Calculated properties

formula	space group	theory	remark	result
HgS₂Te₂Zn₃	P3m1	PBEsol	-	cell volume 401.3 Å³; number of formula units Z 2; volume per atom 25.08 Å³
As₂STi₅	Pbam	r2SCAN	-	cell volume (16 atoms) 250.1 Å³
GeLu₇Nb₇O₃₂W	P2	r2SCAN	-	cell volume 572.6 Å³; number of atoms in the cell 48; volume per atom 11.93 Å³
AsMoNaS	R3m	r2SCAN+rVV10	-	cell volume (hexagonal axes, 12 atoms) 215.6 Å³
MnPt₅	P4/mmm	HSE06	not the ground state	cell volume 91.13 Å³; number of formula units Z 1
ReTi₂V₉	Cmmm	HSE03	-	cell volume 330.4 Å³; number of atoms in the cell 24
AsCuMg	P6₃/mmc	PBEsol	-	cell volume 100.8 Å³; number of atoms in the cell 6
UNCl3	Cmcm	r2SCAN+rVV10	-	cell volume (Z = 4) 484.8 Å³
AgI₂Tl	P4/mmm	LDA	-	cell volume 116.5 Å³; number of atoms in the cell 4
CsRbSe₄Y₂	P6̄m2	r2SCAN	-	cell volume 252.8 Å³; number of formula units Z 1; volume per atom 31.60 Å³
rhombohedral lanthanum aluminate	-	r2SCANh	-	cell volume (hexagonal axes, 30 atoms) 325.2 Å³
C₂N₃Zr₅	R3̄m	MACE-MPA-0 (machine-learned potential)	-	cell volume (hexagonal axes, Z = 3) 375.9 Å³
CdMg₄Se₅	R3m	r2SCAN+rVV10	-	cell volume (hexagonal axes) 795.0 Å³; number of atoms in the cell 30
Ge₂HfO₆	P3̄1m	r2SCAN	-	cell volume 92.97 Å³; number of formula units Z 1
LuSe₂	Pma2	r2SCAN	-	cell volume (Z = 4) 266.2 Å³
Mg₂PdPt	I4/mmm	revTPSS	-	cell volume (8 atoms) 123.8 Å³